Within DFT-r2SCAN, a half-Heusler BiRhZr(111) slab (Zr-terminated, with Rh beneath, from the bulk band edges) is found to have a surface ionization energy of 3.6 eV.
Within DFT-HSE06, a Na3GeTe3(010) slab [P2_1/c, monoclinic] (Na-terminated, with Te and Na beneath, from the bulk band edges) is found to have a surface ionization energy of 4.8 eV.
a PdLa2BaO5(110) slab [P4/mbm, tetragonal] (terminated by half a plane of Ba2O2, with La beneath, from the bulk band edges) was studied in DFT-r2SCAN, where its surface ionization energy equals 3.5 eV.
Within DFT-r2SCAN, the (010) surface of BaAl4O7 [Pnma] (ending in Al over 2 O, from the bulk band edges) is found to have a surface ionization energy of 7.3 eV.
a BeBaH2F2(001) slab [Pnma, orthorhombic] was studied in DFT-r2SCAN, where its surface ionization energy equals 5.6 eV.
a BeHg7Se8(100) slab [F-43m, cubic] was studied in r2SCAN+rVV10, where its surface ionization energy equals 5.6 eV.
Within DFT-r2SCAN, a ZnMgSSe(11-20) slab [R3m, rhombohedral] (film 4.0 angstroms in thickness) is found to have a surface ionization energy of 6.5 eV.
an In5N3P2(11-20) slab [R3m, rhombohedral] (film 3.7 angstroms in thickness) was studied in r2SCAN+D3(BJ)-ATM, where its surface ionization energy equals 5.5 eV.
The (201) surface of As2Se3 [C2/m] (ending in Se over Se and As, from the bulk band edges) was studied in r2SCAN+rVV10, where its surface ionization energy equals 5.3 eV.
The (001) surface of BaSO4 [Pnma] (10.7 Å film) was studied in r2SCAN+D3(BJ)-ATM, where its surface ionization energy equals 6.9 eV.
Within DFT-r2SCAN, the (100) surface of DyMoO4Cl [C2/m] (ending in O over Cl and Mo, from the bulk band edges) (remark: 4f levels left out) is found to have a surface ionization energy of 9.1 eV.
Within r2SCAN+rVV10, the (101) surface of MgHg3Se4 [I-42m] (ending in half a plane of Hg over Se and Hg, from the bulk band edges) is found to have a surface ionization energy of 6.2 eV.
Within DFT-r2SCAN, the (10-14) surface of NaNbN2 [R-3m] is found to have a surface ionization energy of 4.1 eV.
a Ba8Al10O41B12(010) slab [P-1, triclinic] (terminated by half a plane of Ba2O2, with half a plane of Ba2O2 and B beneath, from the bulk band edges) was studied in DFT-HSE06, where its surface ionization energy equals 5.6 eV.
The (120) surface of CaMgOS [Pca21] (ending in CaS over MgO, from the bulk band edges) was studied in DFT-r2SCAN, where its surface ionization energy equals 5.3 eV.
Within DFT-r2SCAN, a Zn7MgO8(001) slab [Cm, monoclinic] (Zn2O2-terminated, with Zn2O2 and Zn2O2 beneath, from the bulk band edges) is found to have a surface ionization energy of 6.3 eV.
a monoclinic Y2O3(100) slab [C2/m, monoclinic] (terminated by half a plane of O, with YO beneath, from the bulk band edges) was studied in DFT-r2SCAN, where its surface ionization energy equals 6.5 eV.
a Ca4GeSe5(110) slab [I4, tetragonal] (terminated by half a plane of GeSe, with CaSe beneath, from the bulk band edges) was studied in DFT-HSE06, where its surface ionization energy equals 5.4 eV.
an InSiSe3(0001) slab [P-31m, trigonal] was studied in DFT-r2SCAN, where its surface ionization energy equals 6.2 eV.
a Mn2Ca3O6(001) slab [I4/mmm, tetragonal] (Mn-terminated, with 2 O beneath, from the bulk band edges) was studied in r2SCAN+U, where its surface ionization energy equals 4.2 eV.
Within DFT-HSE06, an As2Se2S(201) slab [C2/m, monoclinic] (Se-terminated, with S beneath, from the bulk band edges) is found to have a surface ionization energy of 5.5 eV.
Within r2SCAN+rVV10, a PtAgAsS2(010) slab [Cmc2_1, orthorhombic] is found to have a surface ionization energy of 4.4 eV.
The (110) surface of SnPtO4 [I41md] (6.9 Å film) was studied in DFT (LDA), where its surface ionization energy equals 6.9 eV.
Within DFT-HSE06, a CdMgS2(010) slab [Pmc2_1, orthorhombic] (film 7.0 angstroms in thickness) is found to have a surface ionization energy of 7.0 eV.
Within DFT-r2SCAN, the (10-1) surface of SrO2 [C2/c] is found to have a surface ionization energy of 4.8 eV.
Within vdW-DF-C09, an ilmenite-type SnZnO3(10-11) slab [R-3, rhombohedral] (film 13.1 angstroms in thickness) is found to have a surface ionization energy of 6.7 eV.
Within DFT-r2SCAN, a RuBiSbO6(0001) slab [P-31c, trigonal] (terminated by half a plane of Bi, with 3 O beneath, from the bulk band edges) is found to have a surface ionization energy of 4.0 eV.
a VTiO4(010) slab [Imm2, orthorhombic] (film 3.8 angstroms in thickness) was studied in HSEsol (remark: doubtful), where its surface ionization energy equals 6.2 eV.
Within DFT-HSE06, a rhombohedral ZrCoF6(10-14) slab [R-3, rhombohedral] (terminated by half a plane of F, with half a plane of F and CoZrF2 beneath, from the bulk band edges) is found to have a surface ionization energy of 8.9 eV.
Within r2SCAN+D4, a free-standing 2D crystal of Ga6In2Se7S [Cm, monoclinic] (2-layer) (remark: doubtful) is found to have a surface ionization energy of 5.8 eV.
Within DFT-r2SCAN, a Be3MgO4(102) slab [I-42m, tetragonal] is found to have a surface ionization energy of 6.5 eV.
Within DFT-HSE06, an In6N3PAs2(10-10) slab [P31m, trigonal] (film 11.5 angstroms in thickness) is found to have a surface ionization energy of 5.0 eV.